According to rMS-RPBEl, AlGaSi2O6 (P31m) has a calculated band gap of 4.68 eV.